Crystal  Symmetry  Theory  Result
MgCdHg2Se4  Amm2  DFT-r2SCAN  cell volume V (16 atoms) 457.2 Å³; volume per atom 28.58 Å³
cubic Hf-Fe-Ir-In compound HfFeIrIn  F-43m  vdW-DF  cell volume V (16 atoms) 270.8 Å³